DFT results

Q: What does r2SCAN give for PtAlO2 (space group R-3m)?
A: The abs. cross section per particle volume (small sphere in water, 400–700 nm) is 22 μm²/μm³ and the abs. cross section per particle volume (small sphere in water, 700–1350 nm) is 6.1 μm²/μm³.

Task: estimate the r2SCAN result for the (201) surface of AlSbSiO6 (space group P42nm) (remark: may be polar).
Answer: surface energy per unit area 1.53 J/m^2

Task: estimate the r²SCAN+rVV10 with HSE06 band edges result for GeSe/phosphorene bilayer.
Answer: Ec(top layer) - Ec(bottom layer) 0.612 eV

Task: estimate the r²SCAN with spin–orbit coupling result for hole transport in Ba3As2P (space group P-62m, hexagonal) (remark: The undoped crystal's own electrons and holes change the coefficient by 10 μV/K or more up to 10¹⁸ per cm³ at 600 K and up to 10²⁰ at 900 K, and the second set's often at heavier doping and lower temperature too. Those values, of which some even have their sign reversed, hang on the gap, and on giving electrons and holes the same relaxation time. r2SCAN usually makes a gap too narrow. HSE06 gives these bands a gap of 0.91 eV).
Answer: thermoelectric power (TEP) at 900 K with doping of 1e+18 per cubic centimetre -354 μV K⁻¹, thermoelectric power (TEP) at 900 K with doping of 1e+19 per cubic centimetre -136 μV K⁻¹, thermoelectric power (TEP) at 900 K with doping of 1e+20 per cubic centimetre 366 μV K⁻¹ and thermoelectric power (TEP) at 900 K with doping of 1e+21 per cubic centimetre 214 μV K⁻¹

Q: What does HSE06 give for HfAsP (space group P4/nmm, tetragonal)?
A: The V/N is 17.3 Å³ per atom.

Task: estimate the r2SCAN result for double perovskite strontium magnesium tungstate (space group I4/m, tetragonal).
Answer: Frohlich parameter (hole) 4.9 and electron Fröhlich coupling constant 3.6

Task: estimate the r²SCAN+rVV10 result for Im-3m Cr(100) on I-42d AgInTe2(001) (remark: this method failed a lab check: work of separation).
Answer: work of separation per unit area 1.95 J/m^2

Q: What does r²SCAN+rVV10 with HSE06 band edges give for CuGaSe2(101)/InGaAs2(100) [zincblende (110)]?
A: The Ev(film) - Ev(substrate) is -0.38 eV and the Ec(film) - Ec(substrate) is 0.42 eV.

Task: estimate the r²SCAN+U result for ZrCrO4 (space group P2/c, monoclinic).
Answer: electron effective mass me* at 21° to [10−1] 1.4 mₑ and electron effective mass me* at 18° to [101] 5.3 mₑ

Q: What does r2SCAN give for LuScB2O6 (space group R-3) (-1% uniaxial strain along [0001])?
A: The computed energy gap is 5.05 eV.

Task: estimate the SevenNet-l3i5 (machine-learned potential) result for a substitutional In impurity at the Ag site (11-fold site) in Cu2Ag3La2 (space group C2/m, monoclinic) (1 out of 12).
Answer: substitution energy -0.24 eV

Task: estimate the r2SCAN result for Fe2La2S5 (space group Cmc21, orthorhombic).
Answer: shear modulus μ 34 GPa and Young's modulus (Y) 89 GPa

Q: What does r2SCAN give for In3O4 (space group Fd-3m)?
A: The shear modulus μ is 36 GPa and the Young's modulus (Y) is 100 GPa.

Task: estimate the r²SCAN+U result for orthorhombic perovskite sodium trifluoromanganate.
Answer: maximum altermagnetic splitting ΔE_max 0.02 eV, mean altermagnetic band splitting 0.002 eV and energy of the lowest non-altermagnetic order relative to the lowest altermagnetic order 3.3 meV per magnetic atom

Q: What does EAM (force field) give for Al5Ti3 (space group Fmm2, orthorhombic) (remark: doubtful: it relaxed to a cell whose proportions differ from the given one's by over 8%)?
A: The polycrystalline shear modulus in the Voigt-Reuss-Hill approximation is 18.11 GPa, the Young's modulus (Voigt–Reuss–Hill average) is 48.40 GPa, the VRH Poisson's ratio is 0.336, the polycrystalline longitudinal sound velocity is 4.693 km/s, the polycrystalline shear wave velocity is 2.331 km/s and the Debye characteristic temperature from elastic data is 300.9 K.

Q: What does r²SCAN shifted to the HSE06 gap give for Be2RaAs2 (space group I4/mmm, tetragonal)?
A: The ordinary-ray index of refraction at a wavelength of 589 nm is 3.24 and the refractive index at 589 nm for light polarized along c is 3.47.